DFT results

Formula & Symmetry & Theory & Volume of the conventional unit cell [Å³] & Number of atoms in the cell & Volume per atom [Å³] \\
\hline
C49 TiSi$_{2}$ & #63 & rMS-RPBEl & 171.2 & 12 & 14.26 \\